Simulation summary

formula  space group  case  functional  remark  result
hexagonal NbN(10-11)/CaMg2As2(0001) interface  -  -  r2SCAN+rVV10  -  shortest distance across 2.32 Å; interface dipole 1.41 eV
Zn0.9Si0.1O1.1–4H-SiC interface  -  -  r²SCAN  a learned potential made the glass  insulator density 4.844 g/cm³; insulator's optical permittivity 3.668
tetragonal Pt-Au-Cu-In compound PtAuCuIn  I-4m2  (100) slab, 8.0-Å-thick slab  r2SCAN+SOC  -  work function 4.43 eV
tetragonal Ta-V-Al compound TaVAl2  P4/mmm  -  r²SCAN  -  field gradient Vzz (Ta) 14.6 ×10²¹ V/m²; field gradient's asymmetry (Ta) 0.00; quadrupole coupling size (Ta) 1116 MHz; highest NQR line (Ta) 239 MHz; field gradient Vzz (V) 2.90 ×10²¹ V/m²; field gradient's asymmetry (V) 0.00
rhombohedral barium nickel silicide (Ba8Ni3Si43)  R32  -  r²SCAN  -  mean Bader charge (Ba) 1.30 e; mean Bader charge (Ni) -0.69 e; mean Bader charge (Si) -0.19 e
Ba2AlGeP  P21/m  -  r2SCAN+rVV10 and r2SCAN  -  strongest infrared line 268 cm-1; strongest infrared line's intensity 1122 km/mol; total infrared intensity 2849 km/mol; highest polar longitudinal frequency 463 cm-1
tetragonal La-Mg-In compound LaMgIn5  P4/mmm  -  r²SCAN  -  volume 26.9 Å³ per atom
Ba2Ag2Au15  R-3m  -  r²SCAN  -  interband ε2 (3 eV) 7.6; interband ε2 (5 eV) 5.1
NbIr  P4/mmm  -  PBEsol+DMFT  -  largest lasting moment of a d shell in the paramagnet 0.081 μB; largest instantaneous moment of a d shell 1.714 μB; mass enhancement of the quasiparticles 1.074
orthorhombic rubidium tin arsenide (Rb2SnAs2)  Ibam  -  PET-OMat-S (machine-learned potential)  -  formation energy -0.41 eV per atom
tetragonal Ba4As2S  I-42d  -  r2SCAN and r2SCAN+rVV10  -  largest Pockels coefficient 1.89 pm/V; largest n3r 38.6 pm/V; largest n3r over the permittivity along the field 1.79 pm/V
hexagonal Mn3Ge  P63/mmc  +2.4% biaxial strain in the (0001) plane  PBEsol  -  lowest optical phonon at the zone centre (negative if imaginary) 117.7 cm⁻¹